Computed values

According to r²SCAN, a two-dimensional crystal of Bi<sub>2</sub>Ge<sub>2</sub>Se<sub>5</sub> (biaxial strain ε<sub>∥</sub> = +1%) has an electron effective mass of 0.13 mₑ.
At the r²SCAN level, Na<sub>4</sub>O<sub>5</sub>Te (P-1, #2) shows a C24 of 11.6 GPa, a C25 of -3.3 GPa, a C26 of 2.4 GPa, a C34 of -2.4 GPa, a C35 of 5.7 GPa and a C36 of 6.1 GPa.
As measured, EuSe (Fm-3m) has an ordered moment of 6.96 μB (NaCl type, for Eu, extrapolated to 0 K). At the vdW-DF2 level, rock salt EuSe (Fm-3m, #225) shows a spin magnetic moment μ<sub>S</sub> on the europium atom of 6.84 μB.
According to r2SCAN+U, TlSrPuBr6 (P-31c) has a mean atoms-in-molecules (AIM) basin volume for Tl of 35.0 Å^3, a mean atoms-in-molecules (AIM) basin volume for Sr of 19.9 Å^3, a mean atoms-in-molecules (AIM) basin volume for Pu of 21.6 Å^3 and a mean atoms-in-molecules (AIM) basin volume for Br of 44.7 Å^3.
According to r²SCAN, Mo<sub>4</sub>V<sub>5</sub> (I4/mmm, #139) has an unscreened Drude plasma frequency ħω_p of 6.67 eV, a lowest principal unscreened plasma frequency of 6.36 eV, a lowest plasmon energy of 11.29 eV, a plasmonic FOM (−Re ε/Im ε) at 633 nm of 0.02, a solar absorptance α<sub>s</sub> (opaque) of 33 % and a visible light transmittance of a 10 nm film of 14 %.
At the r2SCAN+rVV10 level, Sr3Pd2Sb4 (C2/m) shows a formation energy from the elements of -0.92 eV/atom.
According to r2SCAN+rVV10, C2H5Cl3O (Pca21) has a mean atoms-in-molecules (AIM) basin volume for C of 8.1 Å^3, a mean atoms-in-molecules (AIM) basin volume for H of 5.4 Å^3, a mean atoms-in-molecules (AIM) basin volume for O of 15.1 Å^3 and a mean atoms-in-molecules (AIM) basin volume for Cl of 29.5 Å^3.
According to r²SCAN, B<sub>4</sub>Sc<sub>3</sub> (Immm, #71) has an average net Bader charge per Sc atom of 1.49 e and an average net Bader charge per B atom of -1.12 e.
At the r2SCAN+D3(BJ)-ATM level, HfO<sub>6</sub>PtSr<sub>2</sub> (C2/m, #12) ((001) biaxial strain, ε = +3%) shows an average high-frequency dielectric constant of 5.175 and an orientationally averaged refractive index in the long-wavelength limit of 2.275.
At the HSE06 level, the (10-14) NaNdS<sub>2</sub> surface (R-3m, #166) (terminated by NaNdS<sub>2</sub> over NaNdS<sub>2</sub>, from the bulk band edges) (remark: 4f levels left out) shows a VBM depth below vacuum of 5.72 eV.
At the r2SCAN + spin-orbit coupling level, FeIn<sub>5</sub>Sc (P4/mmm, #123) shows a MAE density of -0.66 MJ/m³ and a MAE of -0.63 meV per magnetic atom.
At the r2SCAN+U level, the (0001) Mo<sub>2</sub>O<sub>3</sub> surface (R-3c, #167) shows a VBM depth below vacuum of 4.66 eV.